InSc2YN4 (R3m) | GGA-PBE | conventional cell volume (hexagonal axes): 304.7 Å³ | number of atoms in the cell: 24
zinc-blende CuCl | r²SCAN | conventional cell volume: 153.8 Å³ | number of formula units Z: 4
wurtzite GaAs | GFN1-xTB (tight binding) | conventional cell volume (4 atoms): 96.31 Å³ | volume per atom: 24.08 Å³
TiCaB4 (P6/mmm) | r2SCAN+rVV10 | conventional cell volume: 60.79 Å³ | number of formula units Z: 1
InBa2O4 (I4/mmm) | SevenNet-0 (machine-learned potential) | conventional cell volume (14 atoms): 248.6 Å³
HfTiLi (P4/nmm) | optB88-vdW | conventional cell volume: 114.8 Å³ | number of formula units Z: 2
Rb3SbS2F4 (P3m1) | r2SCAN+rVV10 | conventional cell volume (Z = 2): 485.4 Å³ | volume per atom: 24.27 Å³
Ta2N (P-3m1) | r²SCAN | conventional cell volume: 40.05 Å³ | number of formula units Z: 1